BiSbSTe2 (Cm, #8), -2% [010] uniaxial strain by PET-OMAD-S+D3(BJ) (machine-learned potential) → lowest optical phonon at the zone centre (negative if imaginary) 29.45 cm⁻¹
AgAu6Zn5 (Cmmm) by r2SCAN meta-GGA → states at the Fermi level per eV per atom of its element (Ag 4d) 0.042, states at the Fermi level per eV per atom of its element (Au 5d) 0.054, states at the Fermi level per eV per atom of its element (Zn 3d) 0.005
La2PdZn3 (Fmmm) by r2SCAN meta-GGA → plasma frequency 3.66 eV, rms Fermi velocity 3.74 ×10⁵ m/s, resistivity times mean free path 15.7 ×10⁻¹⁶ Ω m², lowest plasma frequency 3.17 eV, highest plasma frequency 3.89 eV, resistivity times mean free path along best axis 13.7 ×10⁻¹⁶ Ω m²
ZnAlON (Pca21, #29) by HSE06 hybrid DFT → electronic permittivity 3.96, refractive index 1.99, birefringence 0.153, reflectance below the gap 0.109, electronic polarisability 5.69 Å³ per formula unit
C4H7InO5 (Cmcm, #63) by r²SCAN and r²SCAN+rVV10 (remark: has imaginary modes) → electronic permittivity 2.43, refractive index 1.56, birefringence 0.093, reflectance below the gap 0.048, electronic polarisability 13.3 Å³ per formula unit, highest polar longitudinal frequency 3845 cm-1
Ti2CoRhAs2 (Pm, #6) by r2SCAN meta-GGA → bulk over shear modulus 2.24, longitudinal sound speed 6.16 km/s, transverse sound speed 3.26 km/s, mean sound speed 3.64 km/s, Debye temperature 434 K, minimum lattice thermal conductivity 1.1 W/(m K)
Cd2Ge2AsP3 (C2, #5), -2% [100] uniaxial strain by SG4 → computed smallest direct gap 0.618 eV
stannite Cu2CdSnS4 (I-42m), +2.4% uniaxial strain along [001], other dimensions held by PET-OMAD-S (machine-learned potential) (remark: without LO-TO splitting) → top optical phonon 322 cm⁻¹
MgSnSe3 (R-3) by PET-OMat-S (machine-learned potential) → shear modulus (Hill average) 19.62 GPa, Young's modulus (Hill average) 52.28 GPa, elastic constant C11 87.24 GPa, elastic constant C12 44.46 GPa, elastic constant C13 33.18 GPa, elastic constant C33 75.74 GPa
Tb2Rh6Si (Fm-3m, #225) by r2SCAN meta-GGA → volume 16.4 Å³ per atom
IrMn3Ag2 (Pm, #6), -1% isotropic strain within the (001) plane by HSE06 hybrid DFT → net moment 0.71 μB per atom
La2YRhO6 (P21/c, #14), Mg_Y center, at the chemical potential limit most favorable to the defect by r²SCAN with HSE06 band edges (remark: further charges may be stable) → formation energy with Fermi level at valence band top (charge -1) 0.92 eV
TlCu15Ga16Te32 (P1, #1) by HSEsol → net moment 0.00 μB per atom
GeAt4O12 (P-1, #2), Tb_At center, Wyckoff 2i, x = 0.01, y = 0.72, z = 0.33, at equilibrium with the decomposition phases by r²SCAN with HSE06 band edges (remark: further charges may be stable) → formation energy with Fermi level in mid gap 2.23 eV
Ag2BeGeSe4 (I-4, #82), v_Ge center by r²SCAN with HSE06 band edges (remark: further charges may be stable) → transition level above valence band (+2/+1) 0.42 eV, transition level below conduction band (+2/+1) 1.28 eV, transition level above valence band (+1/0) 0.54 eV, transition level below conduction band (+1/0) 1.16 eV, transition level above valence band (0/-1) 1.19 eV, transition level below conduction band (0/-1) 0.51 eV
MgPb2ZnSe4 (I-4, #82) by r2SCAN meta-GGA → energy of formation -0.76 eV per atom
Y6WO12(01-12)/gallium phosphide (110) by r²SCAN+rVV10 → work of separation 1.21 J/m², shortest distance across 1.90 Å, interface dipole -1.91 eV
InAl3N2P2 (P3m1, #156) by PET-OMat-S (machine-learned potential) → bulk modulus 95 GPa
Li2MnBr5 (Cm), Co substituting for Mn, 1 in 4 by HSE12 (remark: doubtful) → computed widest gap near the Fermi level 1.507 eV
SrV2F12 (P-4m2, #115), conduction electrons by r²SCAN + SOC (remark: The electrons are so heavy that they may hop rather than move in bands, which the calculation assumes) → Seebeck coefficient at 600 K (doping 1e+18 per cm³) -820 μV/K, Seebeck coefficient at 600 K (doping 1e+19 per cm³) -622 μV/K, Seebeck coefficient at 600 K (doping 1e+20 per cm³) -424 μV/K, Seebeck coefficient at 600 K (doping 1e+21 per cm³) -228 μV/K
AgAuO2 (C2/m, #12) by r²SCAN+rVV10 → field gradient's asymmetry (Ag) 0.95
CrNi2Rh3 (Cmmm, #65) by r2SCAN meta-GGA → resistivity times mean free path along worst axis 9.28 ×10⁻¹⁶ Ω m², spin polarisation of current -6 %
Fe5Ni6Rh (Cmmm, #65) by r2SCAN meta-GGA → magnetisation 1.68 T, spin polarisation at Fermi level -45 %
ScAlN2 (P2/m) by PET-OMAD-S (machine-learned potential) → bulk modulus 220 GPa